Simulation summary

When Be3SeS2 (P3m1, No. 156) is calculated with r2SCAN meta-GGA, the volume of the conventional unit cell (Z = 1) is 91.98 Å³.

When NbCrPt5 (Amm2, No. 38) is calculated with r2SCAN meta-GGA, the cell volume V (Z = 20) is 2127 Å³.

When LaIr5 (P6/mmm, No. 191) is calculated with r2SCAN meta-GGA, the conventional cell volume (6 atoms) is 106.7 Å³ and the volume per atom is 17.79 Å³.

When Mo2Pt3 (P-3m1, No. 164) is calculated with DFT (PBEsol), the cell volume V is 152.5 Å³ and the number of atoms in the cell is 10.

We ran r²SCAN+U on Ni3MnO6 (R3, No. 146) and found that its unit cell volume (hexagonal axes, Z = 3) is 278.4 Å³.

When beta-lead(IV) oxide (P4_2/mnm, No. 136) is calculated with DFT (PBEsol), the unit cell volume (Z = 2) is 85.28 Å³.

When Lu2MgZrO6 (Cmc21) is calculated with HSE06 hybrid DFT, the unit cell volume (Z = 4) is 482.8 Å³.

We ran DFT (PBE) on Li2MgAg4Zn (R-3m, No. 166) and found that its unit cell volume (hexagonal axes, 24 atoms) is 399.2 Å³.

When Al3GaO6 (Cm) is calculated with DFT (PBEsol), the volume of the unit cell is 195.0 Å³ and the number of formula units Z is 2.

We ran DFT (PBEsol) on TiGaN2 (P4/mmm, No. 123) and found that its conventional cell volume is 38.31 Å³ and its number of formula units Z is 1.

We ran r²SCAN+rVV10 on Sb2SiTe5 (P-1, No. 2) and found that its cell volume V (32 atoms) is 1073 Å³ and its volume per atom is 33.54 Å³.

We ran HSE06 hybrid DFT on SrCa2Cd3O6 (C2/m, No. 12) and found that its unit cell volume (Z = 2) is 333.2 Å³ and its volume per atom is 13.89 Å³.

We ran r2SCAN meta-GGA on CaAu2Si (P21/c) and found that its cell volume (16 atoms) is 314.2 Å³.

When Zn16Ge8Si7BN32 (P1, No. 1) is calculated with r²SCANh, the unit cell volume is 680.3 Å³ and the number of atoms in the cell is 64.

When La2YScO8 (Cm, No. 8) is calculated with HSE06 hybrid DFT, the unit-cell volume is 324.6 Å³, the number of atoms in the cell is 24 and the volume per atom is 13.52 Å³.

We ran r2SCAN meta-GGA on LuMnV2O6 (Pmc2_1, No. 26) and found that its unit cell volume (20 atoms) is 207.4 Å³ and its volume per atom is 10.37 Å³.

We ran DFT-LDA on Mo2Se3Te (P3m1, No. 156) and found that its volume of the conventional unit cell is 125.2 Å³ and its number of atoms in the cell is 6.

When Ba3La3Cu6O14 (Fmm2, No. 42) is calculated with r²SCAN+rVV10, the conventional cell volume (104 atoms) is 1396 Å³ and the volume per atom is 13.42 Å³.

We ran r2SCAN meta-GGA on Mn3Zn5 (Cmmm, No. 65) and found that its unit cell volume is 225.9 Å³ and its number of atoms in the cell is 16.

When ScIn2Al3N6 (P31m, No. 157) is calculated with PET-OMat-S (machine-learned potential), the unit cell volume is 156.3 Å³ and the number of atoms in the cell is 12.

When Y2CoRu3Si4 (P-4m2, No. 115) is calculated with r2SCAN meta-GGA, the unit cell volume (10 atoms) is 160.6 Å³.

When GdScS3 (Pnma) is calculated with r²SCAN+D4, the volume of the unit cell is 426.6 Å³, the number of formula units Z is 4 and the volume per atom is 21.33 Å³.

We ran HSE06 hybrid DFT on La3BiO6 (R-3, No. 148) and found that its conventional cell volume (hexagonal axes, Z = 6) is 1079 Å³.

When Pb4S3Se (C2/m, No. 12) is calculated with PET-OMat-S (machine-learned potential), the unit cell volume is 444.7 Å³, the number of atoms in the cell is 16 and the volume per atom is 27.79 Å³.

We ran PET-MAD-S 1.6 (machine-learned potential) on Mg4GaSn5 (P4/mmm, No. 123) and found that its volume of the unit cell is 231.8 Å³, its number of formula units Z is 1 and its volume per atom is 23.18 Å³.

When VMnAs (P4/nmm, No. 129) is calculated with r2SCAN meta-GGA, the cell volume (6 atoms) is 89.58 Å³ and the volume per atom is 14.93 Å³.

When TiSi2-type titanium digermanide is calculated with DFT (PBEsol), the volume of the unit cell (Z = 8) is 371.7 Å³ and the volume per atom is 15.49 Å³.

When BaSr3Sn4O8 (P1) is calculated with DFT (PBEsol), the unit cell volume (16 atoms) is 282.0 Å³ and the volume per atom is 17.63 Å³.

We ran LAK on Li2InO2F (P-3m1, No. 164) and found that its unit cell volume is 61.91 Å³ and its number of atoms in the cell is 6.

When BaMg9Au2 (I4_1/amd, No. 141) is calculated with r2SCAN meta-GGA, the unit cell volume (Z = 4) is 1116 Å³ and the volume per atom is 23.26 Å³.

When K2PbHgF6 (P4mm) is calculated with r2SCAN meta-GGA, the volume of the unit cell is 199.4 Å³ and the number of atoms in the cell is 10.

When Pb2MgSnSe4 (P2/m, No. 10) is calculated with r²SCAN+rVV10+SOC, the cell volume (8 atoms) is 209.5 Å³.